{"formula": "Al4Ba2Ga3Si", "sg": "P-4m2", "xc": "MACE-MPA-0 (machine-learned potential)", "volume of the conventional unit cell (Z = 1) [Å³]": 229.4}
{"formula": "Ba2MoO6Y", "sg": "C2/m", "xc": "r2SCAN+U", "volume of the conventional unit cell (20 atoms) [Å³]": 297.6}
{"formula": "W2Nb2GeSi7", "sg": "P4mm", "xc": "optB86b-vdW", "volume of the conventional unit cell [Å³]": 172.9, "number of atoms in the cell": 12}
{"formula": "SSe3TeZn5", "sg": "R3m", "xc": "r2SCAN", "volume of the conventional unit cell (hexagonal axes, 30 atoms) [Å³]": 696.0, "volume per atom [Å³]": 23.20}
{"formula": "NiPd", "sg": "C2/m", "xc": "PET-OMat-S (machine-learned potential)", "volume of the conventional unit cell (8 atoms) [Å³]": 105.4}
{"formula": "MoReS4", "sg": "P-6m2", "xc": "LDA", "volume of the conventional unit cell [Å³]": 99.74, "number of formula units Z": 1}
{"formula": "Hf2S4Se2W", "sg": "Cm", "xc": "rev-vdW-DF2", "volume of the conventional unit cell [Å³]": 379.1, "number of formula units Z": 2}
{"formula": "MoSSe", "sg": "P3m1", "xc": "GFN1-xTB (tight binding)", "remark": "doubtful: it relaxed to a cell whose proportions differ from the given one's by over 8%", "volume of the conventional unit cell (Z = 4) [Å³]": 228.1}
{"formula": "AuPdPt2", "sg": "C2/m", "xc": "r2SCAN", "volume of the conventional unit cell [Å³]": 502.7, "number of formula units Z": 8, "volume per atom [Å³]": 15.71}
{"formula": "Au2PbSb", "sg": "P-6m2", "xc": "r2SCAN", "volume of the conventional unit cell [Å³]": 98.60, "number of atoms in the cell": 4}
{"formula": "AgSbO3", "sg": "C2/m", "xc": "r2SCAN-L", "volume of the conventional unit cell [Å³]": 285.4, "number of atoms in the cell": 20}
{"formula": "Al2AsGaLa2", "sg": "Imm2", "xc": "PBE", "volume of the conventional unit cell [Å³]": 288.9, "number of atoms in the cell": 12}
{"formula": "beta-dibarium titanate", "xc": "BEEF-vdW", "volume of the conventional unit cell (28 atoms) [Å³]": 516.6}
{"formula": "CoPtCu10", "sg": "C2/m", "xc": "r2SCAN+rVV10", "volume of the conventional unit cell (Z = 2) [Å³]": 281.3}
{"formula": "Cr5Ta3", "sg": "P4/mmm", "xc": "PBEsol", "volume of the conventional unit cell (8 atoms) [Å³]": 108.7, "volume per atom [Å³]": 13.59}
{"formula": "Ta2Ti4C3N3", "sg": "P3m1", "xc": "MACE-MPA-0 (machine-learned potential)", "volume of the conventional unit cell (12 atoms) [Å³]": 122.6}